DFT (PBEsol) predicts that Ba2Ru2B2H (P-4m2) has a D_calc of 5.75 g/cm³ and a density of states at the Fermi level of 0.62 per eV per atom.

r2SCAN+rVV10 gives wolframite NbInO4 a D_calc of 6.27 g/cm³, a signed distance to the hull of all other phases (positive above) of -58 meV atom⁻¹ and a cohesive energy E_c of 6.03 eV/atom.

r2SCAN meta-GGA predicts that ZrNb2B6 (P6/mmm) has a D_calc of 6.60 g/cm³, a signed distance to the hull of all other phases (positive above) of 7 meV atom⁻¹, a cohesive energy E_c of 7.04 eV/atom and a density of states at the Fermi level of 0.25 per eV per atom.

r2SCAN+U predicts that FeBiF6 (R-3, #148) has a D_calc of 5.18 g/cm³.

r2SCAN meta-GGA gives Rb4CuO4 (Cm) a D_calc of 4.29 g/cm³ and a cohesive energy E_c of 3.14 eV/atom.

DFT (PBE) predicts that Ru2FeSn (Fm-3m) has a D_calc of 10.37 g/cm³, a signed distance to the hull of all other phases (positive above) of 75 meV atom⁻¹, a cohesive energy E_c of 5.39 eV/atom and a density of states at the Fermi level of 0.53 per eV per atom.

r2SCAN+rVV10 gives ZnBeNiZr (F-43m, #216) a D_calc of 7.01 g/cm³, a signed distance to the hull of all other phases (positive above) of 139 meV atom⁻¹, a cohesive energy E_c of 4.40 eV/atom and a density of states at the Fermi level of 0.21 per eV per atom.

r2SCAN meta-GGA predicts that Ca2MgTl (Fm-3m) has a D_calc of 4.41 g/cm³, a signed distance to the hull of all other phases (positive above) of 14 meV atom⁻¹, a cohesive energy E_c of 2.32 eV/atom and a density of states at the Fermi level of 0.46 per eV per atom.

r2SCAN+rVV10 gives NbCsPo3 (P6_3/mmc, #194) a D_calc of 7.62 g/cm³, a signed distance to the hull of all other phases (positive above) of 16 meV atom⁻¹, a cohesive energy E_c of 3.50 eV/atom and a density of states at the Fermi level of 0.54 per eV per atom.

r2SCAN meta-GGA predicts that Bi2AgY (P4/nmm, #129) has a D_calc of 9.65 g/cm³, a signed distance to the hull of all other phases (positive above) of 52 meV atom⁻¹, a cohesive energy E_c of 3.40 eV/atom and a density of states at the Fermi level of 0.38 per eV per atom.

In the lab, BiNa3 (P63/mmc) shows a density of 3.7 g/cm³. r2SCAN+rVV10 gives BiNa3 (Fm-3m, #225) a D_calc of 4.30 g/cm³, a signed distance to the hull of all other phases (positive above) of 9 meV atom⁻¹ and a cohesive energy E_c of 1.98 eV/atom.

r2SCAN meta-GGA gives ReWB6 (R3m, #160) a D_calc of 9.95 g/cm³, a cohesive energy E_c of 6.77 eV/atom and a density of states at the Fermi level of 0.359 per eV per atom.

DFT (PBEsol) gives Mg4TeSe3 (Cm, #8) a D_calc of 3.445 g/cm³, an average nearest-neighbor distance ⟨d_NN⟩ of 2.597 Å, a unit-cell parameter a of 15.73 Å, a b lattice parameter of 4.312 Å, a length of lattice vector c of 7.439 Å and a ∠(a, c) of the conventional cell of 118.1 degrees.

r2SCAN+rVV10 gives LaPS4 (Pnna) a D_calc of 3.60 g/cm³ and a cohesive energy E_c of 4.62 eV/atom.

r2SCAN meta-GGA gives β-PbLi (Pm-3m, #221) a D_calc of 8.01 g/cm³, a signed distance to the hull of all other phases (positive above) of -27 meV atom⁻¹, a cohesive energy E_c of 2.52 eV/atom and a density of states at the Fermi level of 0.32 per eV per atom.

r2SCAN+rVV10 gives PbCl6 (P4/mmm, #123) a D_calc of 3.42 g/cm³, a signed distance to the hull of all other phases (positive above) of 129 meV atom⁻¹ and a cohesive energy E_c of 2.18 eV/atom.

r2SCAN+rVV10 predicts that InGe3Te (P-3m1) has a D_calc of 5.54 g/cm³, a signed distance to the hull of all other phases (positive above) of 34 meV atom⁻¹ and a cohesive energy E_c of 3.61 eV/atom.

r2SCAN meta-GGA gives Fe3CoO6 (R32, #155) a D_calc of 5.56 g/cm³, a signed distance to the hull of all other phases (positive above) of 34 meV atom⁻¹ and a cohesive energy E_c of 5.14 eV/atom.

r2SCAN meta-GGA predicts that HfZnF6 (R-3, #148) has a D_calc of 5.13 g/cm³.

r2SCAN meta-GGA predicts that GaAuBaH4 (P6_3mc, #186) has a D_calc of 6.26 g/cm³, a signed distance to the hull of all other phases (positive above) of 87 meV atom⁻¹ and a cohesive energy E_c of 2.81 eV/atom.

r2SCAN+rVV10 predicts that Ni10Na3O20 (Pmma, #51) has a D_calc of 4.31 g/cm³, a signed distance to the hull of all other phases (positive above) of 6 meV atom⁻¹ and a cohesive energy E_c of 4.50 eV/atom.

DFT (PBEsol) predicts that NiMnFe2 (R-3m, #166) (remark: doubtful) has a D_calc of 9.075 g/cm³, an average nearest-neighbor distance ⟨d_NN⟩ of 2.428 Å, a unit-cell parameter a of 2.434 Å, a length of lattice vector c of 24.10 Å and a ⟨d⟩ from the Mn site to its 12 NNs of 2.430 Å.

rev-vdW-DF2 predicts that SnBi2Se4 (R-3m, #166) has a D_calc of 7.09 g/cm³ and a signed distance to the hull of all other phases (positive above) of -1 meV atom⁻¹.

r2SCAN meta-GGA predicts that SrBeSi (P-6m2) has a D_calc of 3.20 g/cm³, a signed distance to the hull of all other phases (positive above) of 46 meV atom⁻¹ and a density of states at the Fermi level of 0.32 per eV per atom.

r2SCAN+rVV10 predicts that Co2RbTeO6 (P312, #149) has a D_calc of 4.72 g/cm³ and a cohesive energy E_c of 4.44 eV/atom.

r2SCAN meta-GGA predicts that RuIr2B2 (P-6m2) has a D_calc of 14.79 g/cm³, a cohesive energy E_c of 6.79 eV/atom and a density of states at the Fermi level of 0.44 per eV per atom.

r2SCAN meta-GGA gives CsBrF (I4/mmm) a D_calc of 4.16 g/cm³, a signed distance to the hull of all other phases (positive above) of -18 meV atom⁻¹ and a cohesive energy E_c of 2.93 eV/atom.

r2SCAN meta-GGA gives Cu4CaSrO4 (I-4m2, #119) (no spin) a D_calc of 5.34 g/cm³ and a cohesive energy E_c of 4.61 eV/atom.

DFT (PBE) predicts that PtUSi (Pnma, #62) has a D_calc of 13.68 g/cm³, a signed distance to the hull of all other phases (positive above) of 16 meV atom⁻¹, a cohesive energy E_c of 6.17 eV/atom and a density of states at the Fermi level of 1.45 per eV per atom.

r2SCAN+rVV10 predicts that TlSnS (P-3m1) has a D_calc of 5.88 g/cm³, a signed distance to the hull of all other phases (positive above) of 114 meV atom⁻¹ and a cohesive energy E_c of 3.24 eV/atom.

r2SCAN meta-GGA gives Co6ZrHfB4 (P6/mmm, #191) a D_calc of 9.14 g/cm³, a signed distance to the hull of all other phases (positive above) of 53 meV atom⁻¹, a cohesive energy E_c of 5.91 eV/atom and a density of states at the Fermi level of 0.38 per eV per atom.

r2SCAN+rVV10 gives ZnSi2O2N2 (R-3m, #166) a D_calc of 4.28 g/cm³ and a cohesive energy E_c of 5.54 eV/atom.